Calculated properties

When α-NaFeO2-type KBiS₂ is calculated with DFT (LDA), the cell volume (hexagonal axes, Z = 3) is 310.3 Å³ and the volume per atom is 25.86 Å³.